DFT results

Calculations on Mg2Zn2CdO5 [Cm, no. 8] with r2SCAN+D3(BJ)-ATM (remark: doubtful: it includes the strain energy of another functional's geometry) yield an excess enthalpy over a mechanical mixture of Imm2 Mg2Zn3O5 and Imm2 Mg2Cd3O5 of 4.195 meV per atom.